Calculated properties

r2SCAN+rVV10 predicts that Ca$_6$YTe$_8$ (space group Fm$\bar{3}$m) has an enthalpy of formation of -1.8 eV/atom.

rMS-RPBEl gives Ru$_2$PtPdNi$_4$ (space group Pmm2) (remark: doubtful: it includes the strain energy of another functional's geometry) an enthalpy of formation of 0.2 eV/atom.

r2SCAN predicts that Ru$_5$Ir$_3$ (space group Pmm2) has an enthalpy of formation of 0.0 eV/atom.

r2SCAN+D3(BJ) predicts that NbPt$_4$S$_4$Se$_6$ (space group P3m1) has an enthalpy of formation of -0.6 eV/atom.

vdW-DF-C09 gives Sn4H6Cl10Ge4 (space group P-1) (remark: doubtful: it includes the strain energy of another functional's geometry) an enthalpy of formation of -0.5 eV/atom.

PET-OMat-S (machine-learned potential) gives LaAgZn$_2$ (space group R$\bar{3}$m) (remark: doubtful: it relaxed to a cell whose proportions differ from the given one's by over 8%) an enthalpy of formation of -0.3 eV/atom.

r2SCAN predicts that Gd2ZnTiO6 (space group P21/c) has an enthalpy of formation of -3.2 eV/atom.

r2SCAN gives Mg5In6Ga (space group Immm) an enthalpy of formation of -0.1 eV/atom.

r2SCAN gives Na2Cu2CrS4 (space group Cm) an enthalpy of formation of -0.8 eV/atom.

r2SCAN gives Ba3LaAu4 (space group Pm) an enthalpy of formation of -0.8 eV/atom.

HSE06 predicts that ordered Mg$_{0.5}$Hg$_{0.5}$S$_{0.5}$Se$_{0.25}$Te$_{0.25}$ (space group Cm) has an enthalpy of formation of -0.8 eV/atom.

r2SCAN gives cubic Laves phase TaCo$_2$ an enthalpy of formation of -0.1 eV/atom.

HSE06 gives Mg2HgZn2Se5 (space group I-4m2) (remark: doubtful: it includes the strain energy of another functional's geometry) an enthalpy of formation of -1.0 eV/atom.

r2SCAN+rVV10 predicts that Rb$_2$BaHg$_2$Se$_4$ (space group C2/m) has an enthalpy of formation of -1.2 eV/atom.

SevenNet-0 (machine-learned potential) predicts that Ga$_3$Al$_3$N$_5$P (space group Pmm2) has an enthalpy of formation of -0.8 eV/atom.

rev-vdW-DF2 predicts that Ta$_4$Pd$_3$Pt$_3$ (space group Cmmm) (remark: doubtful: it includes the strain energy of another functional's geometry) has an enthalpy of formation of -0.5 eV/atom.

r2SCAN gives BaLa2VN4 (space group Cmcm) an enthalpy of formation of -1.4 eV/atom.

PBEsol predicts that Zr$_3$Te$_2$Se (space group R32) has an enthalpy of formation of -1.1 eV/atom.

r2SCAN+rVV10 gives SrCu$_2$SiSe$_4$ (space group I$\bar{4}$2m) an enthalpy of formation of -0.8 eV/atom.

PBEsol gives HfPtPdCu (space group I-4m2) an enthalpy of formation of -0.8 eV/atom.

r2SCAN+U gives SrCo(SeO$_4$)$_2$ (space group R$\bar{3}$) an enthalpy of formation of -1.4 eV/atom.

r2SCAN gives CaInF5 (space group Immm) an enthalpy of formation of -3.4 eV/atom.

r2SCAN+rVV10 predicts that C$_{10}$H$_{14}$Cl$_4$ (space group P2$_1$) has an enthalpy of formation of -0.2 eV/atom.

r2SCAN gives Cr6GaP (space group Pm-3) an enthalpy of formation of 0.0 eV/atom.

PET-OMat-S (machine-learned potential) predicts that RbCrTeS (space group Cm) has an enthalpy of formation of -0.7 eV/atom.

r2SCAN predicts that LaNiGa$_2$Al$_4$ (space group P4/mmm) has an enthalpy of formation of -0.6 eV/atom.

r2SCAN predicts that RaSrY4O8 (space group Pmc21) has an enthalpy of formation of -3.6 eV/atom.

r2SCAN+rVV10 gives Rh$_4$Zn$_3$As (space group P4/mmm) an enthalpy of formation of -0.5 eV/atom.

HSE06 gives TiWPtCu (space group Pmmm) (remark: doubtful: it includes the strain energy of another functional's geometry) an enthalpy of formation of -0.2 eV/atom.

r2SCAN predicts that Ca3Ni6As5 (space group Pmmn) has an enthalpy of formation of -0.7 eV/atom.

r2SCAN gives Ba2Cu3InGe4 (space group P-4m2) an enthalpy of formation of -0.3 eV/atom.

PBEsol gives AlB$_3$N$_4$ (space group Amm2) an enthalpy of formation of -1.0 eV/atom.